orthorhombic Al2 O1 S7 W2 in Imm2
functional: HSE06
remark: doubtful: the cell and its end members may not have kept one structure
excess enthalpy over a mechanical mixture of Cmmm WAlO₄ and Cmmm WAlS₄: 18.50 meV per atom